LaPtAu2 [I4/mmm]
functional: PET-OMat-S (machine-learned potential)
conventional cell volume: 168.4 Å³
number of atoms in the cell: 8

orthorhombic Sc-Co-Sn compound Sc$_{2}$CoSn$_{2}$ [No. 72]
functional: r2SCAN meta-GGA
conventional cell volume (Z = 4): 424.0 Å³

GeBiSbTe4 [P21/m]
functional: r2SCAN+rVV10
conventional cell volume: 447.5 Å³
number of formula units Z: 2
volume per atom: 31.97 Å³

monoclinic barium niobium oxide (Ba$_{2}$Nb$_{2}$O$_{7}$) [No. 12]
functional: BEEF-vdW
conventional cell volume: 465.2 Å³
number of formula units Z: 2
volume per atom: 21.15 Å³

monoclinic Na$_{2}$NiSiO$_{4}$ [No. 7]
functional: r2SCAN+U
conventional cell volume: 201.0 Å³
number of atoms in the cell: 16

hexagonal rubidium sodium selenide (Rb$_{5}$NaSe$_{3}$) [No. 189]
functional: r2SCAN meta-GGA
conventional cell volume (9 atoms): 369.3 Å³

cubic radium yttrium bismuth oxide (Ra$_{2}$YBiO$_{6}$) [No. 225]
functional: r2SCAN meta-GGA
conventional cell volume: 655.2 Å³
number of atoms in the cell: 40

tetragonal Y$_{2}$NBi [No. 129]
functional: TM
conventional cell volume: 183.6 Å³
number of atoms in the cell: 8

cubic sodium zinc germanide (Na$_{2}$ZnGe) [No. 216]
functional: PET-OMat-S (machine-learned potential)
conventional cell volume: 317.6 Å³
number of atoms in the cell: 16

C15H9F5N2O2 [P-1]
functional: r2SCAN+rVV10
conventional cell volume (Z = 2): 637.6 Å³

monoclinic barium strontium mercury oxide (BaSrHg$_{2}$O$_{4}$) [No. 12]
functional: r2SCAN meta-GGA
conventional cell volume: 351.5 Å³
number of formula units Z: 2

triclinic copper silver lead telluride (Cu$_{3}$AgPb$_{2}$Te$_{6}$) [No. 1]
functional: DFT (PBEsol)
conventional cell volume (12 atoms): 359.8 Å³